| Formula | Space group | Method | Result |
|---|---|---|---|
| Mn3RuS8 | No. 148 | PBEsol | volume of the unit cell (hexagonal axes) 492.5 Å³; number of formula units Z 3 |
| NbTaN2 | No. 44 | PET-MAD-S 1.6 (machine-learned potential) | volume of the unit cell 86.80 Å³; number of atoms in the cell 8; volume per atom 10.85 Å³ |